Simulation summary

## CrPt6Cu (space group Fm-3m), pressurized to 4 GPa
PBEsol+DMFT results
largest lasting moment of a d shell in the paramagnet: 3.337 μB
largest instantaneous moment of a d shell: 3.624 μB

## TaMo2N3 (space group R32)
PBEsol+DMFT results
largest lasting moment of a d shell in the paramagnet: 0.131 μB
largest instantaneous moment of a d shell: 1.683 μB
mass enhancement of the quasiparticles: 1.105

## triiron tetraselenide (space group P63/m)
PBEsol+DMFT results
largest lasting moment of a d shell in the paramagnet: 1.141 μB
largest instantaneous moment of a d shell: 2.036 μB
mass enhancement of the quasiparticles: 2.526

## Ba2LaTi2O7 (space group I4/mmm)
PBEsol+DMFT results
largest lasting moment of a d shell in the paramagnet: 0.225 μB
largest instantaneous moment of a d shell: 1.253 μB

## CsCl-type CoSi (space group Pm-3m)
PBEsol+DMFT results
largest lasting moment of a d shell in the paramagnet: 0.269 μB
largest instantaneous moment of a d shell: 1.315 μB

## Fe2Rh3Pt2Ni (space group Pmm2)
PBEsol+DMFT results
largest lasting moment of a d shell in the paramagnet: 2.426 μB
largest instantaneous moment of a d shell: 2.732 μB

## AlMnSb2O8 (space group Cmmm)
PBEsol+DMFT results
largest lasting moment of a d shell in the paramagnet: 3.909 μB
largest instantaneous moment of a d shell: 3.984 μB

## RuAl2 (space group Fddd), -1.5% uniaxial strain parallel to [010]
PBEsol+DMFT results
largest lasting moment of a d shell in the paramagnet: 0.012 μB
largest instantaneous moment of a d shell: 1.395 μB

## Ni2ZrTiO6 (space group R3)
PBEsol+DMFT results
largest lasting moment of a d shell in the paramagnet: 1.871 μB
largest instantaneous moment of a d shell: 1.908 μB

## RhCo3Ag3Cu (space group P-4m2)
PBEsol+DMFT results
largest lasting moment of a d shell in the paramagnet: 1.703 μB
largest instantaneous moment of a d shell: 1.891 μB

## ZrCoC (space group P-62m)
PBEsol+DMFT results
largest lasting moment of a d shell in the paramagnet: 0.510 μB
largest instantaneous moment of a d shell: 1.504 μB
mass enhancement of the quasiparticles: 1.775

## TiTaSi (space group P4/nmm), (100) surface, 10.7 Å slab
PBEsol+DMFT results
largest lasting moment of a d shell in the paramagnet: 0.438 μB
largest instantaneous moment of a d shell: 1.687 μB
mass enhancement of the quasiparticles: 1.237

## NbIr2Al (space group Fm-3m)
PBEsol+DMFT results
largest lasting moment of a d shell in the paramagnet: 0.168 μB
largest instantaneous moment of a d shell: 1.671 μB
mass enhancement of the quasiparticles: 1.044

## CoCuAl3 (space group R3m)
PBEsol+DMFT results
largest lasting moment of a d shell in the paramagnet: 0.419 μB
largest instantaneous moment of a d shell: 1.452 μB

## YRuPO (space group P4/nmm), (001) biaxial strain, ε = +1%
PBEsol+DMFT results
largest lasting moment of a d shell in the paramagnet: 0.076 μB
largest instantaneous moment of a d shell: 1.443 μB
mass enhancement of the quasiparticles: 1.084

## W2TiC3 (space group I4/mmm)
PBEsol+DMFT results
largest lasting moment of a d shell in the paramagnet: 0.039 μB
largest instantaneous moment of a d shell: 1.529 μB
mass enhancement of the quasiparticles: 1.028

## La2Mo2C3 (space group C2/m)
PBEsol+DMFT results
largest lasting moment of a d shell in the paramagnet: 0.036 μB
largest instantaneous moment of a d shell: 1.724 μB
mass enhancement of the quasiparticles: 1.044

## A15 Nb3Al (space group Pm-3n)
PBEsol+DMFT results
largest lasting moment of a d shell in the paramagnet: 0.177 μB
largest instantaneous moment of a d shell: 1.742 μB
mass enhancement of the quasiparticles: 1.135

## Li3CuBr6 (space group R3)
PBEsol+DMFT results
largest lasting moment of a d shell in the paramagnet: 0.045 μB
largest instantaneous moment of a d shell: 0.329 μB
mass enhancement of the quasiparticles: 1.004

## Ag7Ni3 (space group C2/m)
PBEsol+DMFT results
largest lasting moment of a d shell in the paramagnet: 0.414 μB
largest instantaneous moment of a d shell: 1.015 μB
mass enhancement of the quasiparticles: 2.400

## Fe2NiAl3 (space group P4/mmm)
PBEsol+DMFT results
largest lasting moment of a d shell in the paramagnet: 0.476 μB
largest instantaneous moment of a d shell: 1.680 μB
mass enhancement of the quasiparticles: 1.587

## Mg3Pt6CoNi2 (space group C2/m)
PBEsol+DMFT results
largest lasting moment of a d shell in the paramagnet: 1.757 μB
largest instantaneous moment of a d shell: 1.955 μB

## Cu3Au-type TiPt3, In_Pt, 16.7% In substitution
PBEsol+DMFT results
largest lasting moment of a d shell in the paramagnet: 0.351 μB
largest instantaneous moment of a d shell: 1.609 μB

## TaCrN (space group P31m)
PBEsol+DMFT results
largest lasting moment of a d shell in the paramagnet: 0.466 μB
largest instantaneous moment of a d shell: 2.070 μB